Simulation summary

Calculations on TiTa2O6 in P42/mnm (at 600 K) with r2SCAN+U yield a lattice thermal conductivity within one 100 nm grain (a) of 3.5 W/(m K), a lattice thermal conductivity within one 100 nm grain (b) of 3.5 W/(m K) and a lattice thermal conductivity within one 100 nm grain (c) of 2.8 W/(m K).
Calculations on La5O2NS4 in C2/m (temperature: 600 K) with r²SCAN yield a lattice thermal conductivity within one 100 nm grain (a) of 1.2 W/(m K), a lattice thermal conductivity within one 100 nm grain (b) of 1.9 W/(m K) and a lattice thermal conductivity within one 100 nm grain (c) of 0.86 W/(m K).